Within r2SCAN, Sc2ZrN2 (space group Immm) is found to have an average QTAIM charge of Sc of 1.56 e, an average QTAIM charge of Zr of 0.92 e and an average QTAIM charge of N of -2.02 e.
Within r2SCAN+U, ZnNi₃(P₂O₇)₂ (space group P2₁/c) is found to have an enthalpy of formation of -2.10 eV atom⁻¹.
Within rVV10, hcp Hf (space group P63/mmc) is found to have an isotropic shear modulus of 56.3 GPa, a polycrystalline Young's modulus E of 145 GPa, an orientation-averaged Poisson's ratio of 0.284, a single-crystal elastic constant C11 of 186 GPa, a single-crystal elastic constant C12 of 74.6 GPa and a single-crystal elastic constant C13 of 70.9 GPa. Experimentally, it has a shear modulus of 56 GPa (hcp, polycrystal, 298 K), a Young's modulus of 141 GPa (293 K), a Poisson's ratio of 0.289 (hcp), a C11 of 181.1 GPa (α, hcp, single crystal, 298 K, adiabatic), a C12 of 77.2 GPa (single crystal, 298 K) and a C13 of 66.1 GPa (single crystal, 298 K).
Within r2SCAN+rVV10, C₄H₁₀N₂O₁₀Zn (space group C2/c) is found to have a root-mean-square displacement of N along one axis at 0 K of 0.062 Å, a root-mean-square displacement of H along one axis at 0 K of 0.130 Å, a root-mean-square displacement of Zn along one axis at 0 K of 0.049 Å, a root-mean-square displacement of C along one axis at 0 K of 0.063 Å and a root-mean-square displacement of O along one axis at 0 K of 0.075 Å.
the Ni-Pt compound NiPt₃ (space group R-3m) was studied in r2SCAN, where its density of states N(E) averaged over approximately EF ± 0.4 eV equals 1.033 states/eV per atom, its DOS spin polarization near EF equals -31.24 % and its maximum atom-resolved spin moment equals 1.072 μ_B.
the actinium manganese hydride AcMn₂H₆ (space group P6/mmm) was studied in r2SCAN, where its calculated band gap Eg equals 0.00 eV.
Ge₂ON₂ (space group Imm2) was studied in r2SCAN, where its cv at 298 K equals 0.439 J/g·K.
Within r2SCAN, the magnesium tungsten nitride Mg₃WN₃ (space group Cmcm) is found to have a lattice parameter a of 8.421 Å, a length of lattice vector b of 8.607 Å, a unit-cell parameter c of 4.435 Å, a density of 6.173 g/cm^3 and an average nearest-neighbor distance ⟨dNN⟩ of 2.030 Å.
Within r2SCAN + spin-orbit coupling, Ni5Pt (space group Cmmm) is found to have a net spin magnetization of 0.74 T.
Mn(CO₃)₂ (space group R-3) was studied in r2SCAN+U+rVV10, where its magnetization equals 0.39 T.
Within r2SCAN shifted to the HSE06 gap, the lithium barium titanium sulfide Li₂BaTiS₄ (space group I-42m) is found to have a direct optical absorption onset E_onset at 1 μm⁻¹ of 3.23 eV, a calculated blueshift of the absorption onset from the bandgap of 0.06 eV, a direct optical absorption onset E_onset at 10 μm⁻¹ of 3.64 eV, an α at 589 nm (direct transitions only) of 0.00 per μm and a maximum theoretical PV efficiency for a 0.5-micrometer-thick absorber (direct absorption only) of 2.6 %.
Within r2SCAN and HSE06, the bismuth oxide Bi₁₃O₂₀ (space group I23) is found to have a total (electronic + ionic) dielectric constant of 59.3.
Within r2SCAN, ordered Zr₀.₅Ti₀.₅O₂ (space group P2/c) (at 300 K) is found to have a phonon thermal conductivity (κph) of 6.5 W/mK, a monoisotopic lattice thermal conductivity of 6.6 W/mK, a lattice contribution to the thermal conductivity with 100 nm grains of 5.1 W/mK, a thermal diffusivity due to phonons of 2.3 mm²/s, a volumetric heat capacity at constant volume of 2.88 MJ/(m³ K) and a heat-capacity-weighted anharmonic phonon linewidth as a percentage of frequency of 2.4.
C₆H₁₀Cl₂CuN₁₄ (space group P2₁/c) was studied in r2SCAN+rVV10, where its in-plane hole mass equals 1.1 m_e, its mh* (DOS) equals 1.3 m_e, its effective density of states in the valence band at room temperature equals 3.8e+19 cm⁻³, its VB1–VB2 splitting in the spin channel of the VBM equals 0.30 eV and its absolute VBM↑–VBM↓ separation equals 0.33 eV.
Within HSE06, the point defect S_{O} in lithium uranium oxide Li₄UO₅ (space group I4/m) (site 8h at 0.09 0.71 0) (remark: further charges may be stable) is found to have a charge-state transition level (3+/2+) referenced to the VBM of 0.15 eV, a charge-state transition level (3+/2+) under the CBM of 3.88 eV, a charge-state transition level (2+/0) referenced to the VBM of 0.96 eV and a charge-state transition level (2+/0) under the CBM of 3.08 eV.
Within PBEsol, the calcium niobium oxide Ca₅NbO₆ (space group C2/m) (-1.2% uniaxial strain along [100]) (remark: without LO-TO splitting) is found to have a highest optical phonon frequency at Γ of 438 cm⁻¹.